Simulation summary

## Ni$_2$VGa (P4/mmm, tetragonal)
DFT (r2SCAN) results
reflectivity (450 nm): 52 %
reflectivity (550 nm): 54 %
reflectivity (633 nm): 53 %
reflectivity (650 nm): 53 %

## FeRuSi$_2$ (Pmma, orthorhombic)
DFT (r2SCAN) results
reflectivity (450 nm): 45 %
reflectivity (550 nm): 44 %
reflectivity (633 nm): 43 %
reflectivity (650 nm): 43 %

## Y3Mg3PtCuGa (P-6)
DFT (r2SCAN) results
reflectivity (450 nm): 57 %
reflectivity (550 nm): 64 %
reflectivity (633 nm): 58 %
reflectivity (650 nm): 59 %

## Nb$_6$MoRu$_5$ (Immm, orthorhombic)
DFT (r2SCAN) results
reflectivity (450 nm): 63 %
reflectivity (550 nm): 60 %
reflectivity (633 nm): 58 %
reflectivity (650 nm): 58 %